We ran HSE06 on BeMnO2 in Pna21, #33 and found that its net moment is 0.0 μB per atom.
We ran r2SCAN+U on MnO6SnW in P42nm, #102 and found that its net moment is 0.6 μB per atom.
When Al2BaF8 in C2/m, #12 is calculated with r2SCAN, the net moment is 0.0 μB per atom.
When As5B3Ta9Te2 in P3m1, #156 is calculated with r2SCAN+rVV10, the net moment is 0.0 μB per atom.
We ran r2SCAN on Zr2Ni9Pt in P-4m2 and found that its net moment is 0.2 μB per atom.
We ran r2SCAN+rVV10 on honeycomb sodium iridate (remark: the magnetic order is undecided) and found that its net moment is 0.0 μB per atom.
We ran LDA on CoGe (cobalt monogermanide) in Pm-3m, #221 and found that its net moment is 0.3 μB per atom.
When Li3Sr3W2N7 in R-3m is calculated with r2SCAN, the net moment is 0.0 μB per atom.
We ran rev-vdW-DF2 on Cl2ISb in P21/m, #11 and found that its net moment is 0.0 μB per atom.
When CHo2N2O2 in P-3m1, #164 is calculated with r2SCAN (remark: 4f moments left out), the net moment is 0.0 μB per atom.
We ran HSE06 on NaN3 (sodium azide) in Pnnm, #58 and found that its net moment is 0.0 μB per atom.
When AsI2Sc3Se2 in Immm, #71 is calculated with HSE06+D3, the net moment is 0.0 μB per atom.
We ran HSE06 on CrS (chromous sulfide) in C2/c, #15 and found that its net moment is 0.0 μB per atom.
When Cs2K3AgAs2 in C2221 is calculated with r2SCAN+rVV10, the net moment is 0.0 μB per atom.
We ran r2SCAN+rVV10 on UV2O8 in Pnma and found that its net moment is 0.0 μB per atom.
We ran r2SCAN on Li3SbTl5 in P63/mcm, #193 and found that its net moment is 0.0 μB per atom.
We ran r2SCAN on Ba2Hf2O9SnSr in P-3m1, #164 and found that its net moment is 0.0 μB per atom.
When Al4LaNd in P6/mmm, #191 is calculated with r2SCAN (remark: 4f moments left out), the net moment is 0.0 μB per atom.
When CsCl-type caesium auride is calculated with PBE0, the net moment is 0.0 μB per atom.
We ran r2SCAN+rVV10 on O4RbScSn in Pmn21, #31 and found that its net moment is 0.0 μB per atom.
When SeTh2 in P63/mmc, #194 is calculated with PBE, the net moment is 0.0 μB per atom.
When Li3NbNi3O8 in C2/m, #12 is calculated with r2SCAN, the net moment is 0.0 μB per atom.
When BrClIK in C2/m, #12 is calculated with r2SCAN+rVV10, the net moment is 0.0 μB per atom.
When BaBiNa in P-62m, #189 is calculated with r2SCAN, the net moment is 0.0 μB per atom.
We ran vdW-DF3-opt2 on BiKSTe in R3m, #160 and found that its net moment is 0.0 μB per atom.
We ran r2SCAN+rVV10 on AgI4Sb in C2/c, #15 and found that its net moment is 0.0 μB per atom.
When Ca2Cu3NaSb3 in Pnma, #62 is calculated with r2SCAN, the net moment is 0.0 μB per atom.
We ran r2SCAN+rVV10 on BrIrSe in P63mc, #186 and found that its net moment is 0.0 μB per atom.
We ran r2SCAN+rVV10 on Au3CaP2 in R-3m, #166 and found that its net moment is 0.0 μB per atom.
When AgF6KPt in P3m1, #156 is calculated with r2SCAN, the net moment is 0.0 μB per atom.
When Ge2PdS2 in R-3, #148 is calculated with r2SCAN, the net moment is 0.0 μB per atom.
We ran r2SCAN+rVV10 on CsS8W4 in P-1, #2 and found that its net moment is 0.0 μB per atom.